Within optB88-vdW, MgGeBi₂ in P4/mmm (on the lattice of MgSnBi2) (remark: doubtful) is found to have a D(E) averaged from about 0.2 eV below to about 0.2 eV above EF of 0.571 states/eV per atom and an average Fermi velocity of 8.376 10⁵ m/s.
Within r²SCAN, the (11-20) surface of AuCu3Sn2Bi2 in P3m1 (4.3 Å film) is found to have an average nearest-neighbor distance ⟨dNN⟩ of 2.575 Å, a slab thickness between the outermost nuclei of 2.618 Å and a shortest interatomic distance d_min of 2.530 Å.
Ti₂W₃C₂N₃ in P3m1 was studied in GGA-PBEsol, where its bulk modulus equals 337 GPa.
C₆H₅FN₂O₂ in P2₁/c was studied in r2SCAN+rVV10 shifted to the HSE06 gap, where its direct optical absorption onset E_onset at 1 μm⁻¹ equals 3.59 eV, its calculated offset of the absorption onset above the band gap equals 0.06 eV, its direct optical absorption onset E_onset at 10 μm⁻¹ equals 3.80 eV, its absorption coefficient at 589 nm from direct transitions equals 0.00 per μm and its ideal solar cell efficiency for a 0.5 μm thick absorber with direct absorption only equals 0.9 %.
Within r²SCAN, TiPd₆Al₅ in Immm is found to have a Ti 3d PDOS at EF (states/eV/Ti atom) of 1.65, a Pd 4d PDOS at EF (states/eV/Pd atom) of 0.23 and an Al 3p PDOS at EF (states/eV/Al atom) of 0.31.
Within r²SCAN, VMnPd₆ in P4/mmm is found to have a fractional change in magnetic moment per fractional change in volume of 0.95 and a hydrostatic bulk modulus of 169 GPa.
Within HSE, a (001) slab of TiNb₂Si₆ in C222 (6.6 Å film) is found to have a calculated VBM–CBM gap of 0.0 eV.
Within r²SCAN, Sc4ZnIn3 in P4/mmm is found to have a free-carrier plasma frequency of 3.13 eV, a root-mean-square Fermi velocity of 4.37 ×10⁵ m/s, a ρλ of 25.8 ×10⁻¹⁶ Ω m², a lowest plasma frequency ωp of 1.65 eV, an ωp,max of 3.65 eV and a resistivity–mean free path product along the best axis of 19.6 ×10⁻¹⁶ Ω m².
Within r2SCAN+SOC, Fe13Ge3 in Amm2 is found to have a magnetocrystalline anisotropy constant of 0.21 MJ/m³, a magnetic anisotropy energy (MAE) of 0.020 meV per magnetic atom, an anisotropy field of 0.27 T, a magnetic hardness parameter κ of 0.26, a theoretical maximum energy product of 371 kJ/m³ and a spin-only saturation magnetization μ₀M_s of 2.01 T.
Within r²SCAN, Sr₃SiP₄ in Pnma is found to have an electric field gradient Vzz at Si of -3.23 ×10²¹ V/m² and a Si quadrupolar asymmetry parameter ηQ of 0.63.
A (100) slab of rock-salt ScSe (outermost layer ScSe, subsurface ScSe) was studied in r²SCAN, where its out-of-plane displacement of outer scandium atoms (positive away from the slab centre) equals -0.20 Å and its out-of-plane displacement of outer selenium atoms (positive away from the slab centre) equals 0.32 Å.
Within r²SCAN, BaMgPd in Pnma is found to have a free-carrier plasma frequency of 3.14 eV, a root-mean-square Fermi velocity of 5.00 ×10⁵ m/s, a ρλ of 26.6 ×10⁻¹⁶ Ω m², a lowest plasma frequency ωp of 2.84 eV, an ωp,max of 3.45 eV and a resistivity–mean free path product along the best axis of 22.0 ×10⁻¹⁶ Ω m².